Calculated properties

Formula  Space group  System  Functional  Remark  Result
HgPbS2  P-4m2  -  r²SCAN  doubtful: two programs disagree under PBEsol  hole mass (harmonic mean over directions) 1.006 m_e
Lu<sub>2</sub>Ni<sub>2</sub>O<sub>7</sub>  #227  -  mBJ  -  hole mass (harmonic mean over directions) 1.275 m_e
β-lead monoxide  -  -  rev-vdW-DF2  doubtful  hole mass (harmonic mean over directions) 2.203 m_e
KSrHgBi  F-43m  -  HLE16  -  hole mass (harmonic mean over directions) 0.578 m_e
PbTl<sub>2</sub>Se<sub>2</sub>O<sub>8</sub>  #166  -  LDA  doubtful  hole mass (harmonic mean over directions) 2.329 m_e
C3ClN  P21/m  -  rVV10  doubtful  hole mass (harmonic mean over directions) 1.442 m_e
As4SOSe4  Cm, #8  -  HSE06+D3(BJ)  doubtful  hole mass (harmonic mean over directions) 0.384 m_e
Al<sub>2</sub>S<sub>2</sub>Te  #109  -  r²SCAN  -  hole mass (harmonic mean over directions) 1.756 m_e; shear modulus (Hill average) 23.17 GPa; Young's modulus (Hill average) 55.85 GPa; elastic constant C11 70.37 GPa; elastic constant C12 10.24 GPa; elastic constant C13 16.51 GPa
Mg2Cd2SSe3  P3m1  -  PBEsol+D3(BJ)  -  hole mass (harmonic mean over directions) 0.379 m_e
red lead (Pb<sub>3</sub>O<sub>4</sub>)  -  -2.4% axial strain in the [110] direction  PBEsol  -  hole mass (harmonic mean over directions) 1.002 m_e; energy relative to the unstrained cell 2.430 meV/atom; uniaxial stress, positive in tension -1.549 GPa
BaBi<sub>2</sub>O<sub>6</sub>  #162  -  MN12-L  -  hole mass (harmonic mean over directions) 2.419 m_e
Bi7SbSe12  Pm  -  PBEsol+D3  -  hole mass (harmonic mean over directions) 1.307 m_e